Simulation summary

## HgGeSe (space group P21/m), gap: HSE06
an index that was given by hand results
remark: with an index that was given by hand
reticle-induced offset in best focus between two pitches: 6.0 nm
film thickness required to reach an optical density of 3 at 193 nm: 57 nm
dense L/S contrast of the mask: 95.9 %
film refractive index at 193 nm: 1.80
extinction coefficient k of the film at 193 nm: 1.88